First-principles data

We ran GGA-PBEsol on neutral V_{W} (next to 3 Ti and 11 W) in TiW6 (R-3m) (28 atoms per supercell) and found that its density of states within about 0.4 eV of the Fermi energy is 0.625 states/eV per atom. When Rb2RuF6 (P-3m1) is calculated with GGA-PBEsol, the magnetic moment is 0.22 μ_B/atom. When BaO24Sr7Ti8 (Pm-3m) is calculated with r²SCAN, the magnetic moment is 0.00 μ_B/atom. We ran r²SCAN+rVV10 on CoMnNiTe3 (P21/m) and found that its maximum integrated spin magnetization within an atomic sphere is 3.82 μB. When Al4Mo2Y (I4/mmm) is calculated with r²SCAN, the elastic shear modulus is 93.0 GPa, the elastic modulus (E) is 229 GPa, the Poisson's ratio is 0.23, the crystal density is 5.36 g/cm³, the modulus of hydrostatic compression is 141 GPa and the A^U is 0.24. We ran GGA-PBEsol on NbTa2W3 (P-3m1) and found that its electrical resistivity at 300 K is 6.6 micro-ohm cm. When Be4TiZr (Immm) is calculated with HSE, the density of states within about 0.2 eV of the Fermi energy is 0.372 states/eV per atom. We ran r²SCAN on Ti2GaSi (P4/mbm) and found that its enthalpy of formation is -0.67 eV atom⁻¹. When Cl9K2O2Pr4 (P21/m) is calculated with r²SCAN+rVV10, the electron band mass is 4.00 mₑ. When the 4H SiC (11-20)/AlN (11-20) interface is calculated with r²SCAN+rVV10, the work of separation is 4.67 J/m², the shortest interatomic distance across the interface is 1.82 Å and the interface dipole is 1.71 eV. We ran r²SCAN on BaCoN3 (Cmcm) and found that its Ba 5p orbital occupancy per atom is 6.0, its centre of gravity of the occupied Ba 5p states with respect to the Fermi energy is -13.49 eV, its Co 3d orbital occupancy per atom is 7.4, its centre of gravity of the occupied Co 3d states with respect to the Fermi energy is -2.86 eV, its N 2p orbital occupancy per atom is 3.6 and its centre of gravity of the occupied N 2p states with respect to the Fermi energy is -5.50 eV. We ran r²SCAN on InIr6Sc5 (Immm) and found that its Sc 3d projected DOS at the Fermi level (states/eV per Sc atom) is 0.039, its Ir 5d projected DOS at the Fermi level (states/eV per Ir atom) is 0.12, its In 5s projected DOS at the Fermi level (states/eV per In atom) is 0.004 and its In 5p projected DOS at the Fermi level (states/eV per In atom) is 0.14.